Calculated properties

Crystal & Symmetry & Case & Functional & Remark & Result \\
\hline
BaSb2F8 & C2/m & - & r2SCAN + SOC & - & SOC-induced valence-band spin splitting 0.00 meV; valence-band spin-splitting strength α_v 0.00 eV Å; spin splitting of the conduction band 0.00 meV; SOC-induced spin-splitting parameter α (conduction band) 0.00 eV Å \\
CrRuGa & I4mm & - & r2SCAN meta-GGA & - & σ_abs/V for a small spherical nanoparticle in water at λ = 400–700 nm 9.7 μm²/μm³; σ_abs/V for a small spherical nanoparticle in water at λ = 700–1350 nm 3.7 μm²/μm³ \\
Pb3(PO4)2 & C2/c & (100) surface & r2SCAN meta-GGA & - & surface electron affinity E_ea calculated with a semilocal XC functional 1.89 eV; surface ionisation energy I at the semilocal level 5.71 eV \\
CaVZnF6 & No. 149 & under biaxial strain of +1.2% in the (0001) plane & DFT (PBEsol) & - & minimum optical phonon frequency ω_min at the Γ point (imaginary modes negative) 108.8 cm-1 \\
Y3BO6 & No. 36 & - & r2SCAN shifted to the HSE06 gap & - & E_onset (direct absorption, α = 1/μm) 6.44 eV; calculated optical absorption onset relative to E_g 0.36 eV; E_onset (direct absorption, α = 10/μm) 6.77 eV; α_dir(589 nm) 0.00 per μm; ideal solar cell efficiency for a 0.5 μm thick absorber with direct absorption only 0.0 % \\
Mg3In2S6 & R3 & - & HSE06 hybrid DFT & - & calculated bandgap energy 2.69 eV \\
CuHgInTe3 & No. 8 & - & r2SCAN+rVV10 & without LO-TO splitting & highest-frequency Γ mode without LO–TO splitting 178 cm-1 \\
Sc3AsTe2 & C2/m & - & r2SCAN meta-GGA & - & shear modulus G 44.6 GPa; Young's modulus of elasticity 111 GPa; ν 0.24; mass density 5.40 g/cm3; bulk modulus 72.2 GPa; universal anisotropy factor A_U 0.58 \\
B1 BaSe & - & O on the Se site (O_Se) & r2SCAN+rVV10 with HSE06 band edges & - & PL band width W(300 K) for electron capture by the +1 state 0.43 eV \\
NaMgBr2Cl & Cmcm & - & r2SCAN meta-GGA & - & mean atomic volume 24.2 Å³/atom \\
LiAg5Br2Cl4 & No. 38 & - & r2SCAN+rVV10 & - & magnitude of C_Q(Br) 105 MHz; max. NQR freq. (Br) 55.4 MHz \\
Li4(OH)3I & No. 11 & - & r2SCAN meta-GGA & - & O 2p electron count per atom (filled states) 5.3; VBM-referenced center of mass of the occupied O 2p partial DOS -2.02 eV; H 1s electron count per atom (filled states) 0.3; VBM-referenced center of mass of the occupied H 1s partial DOS -4.69 eV; I 5p electron count per atom (filled states) 5.6; VBM-referenced center of mass of the occupied I 5p partial DOS -0.43 eV \\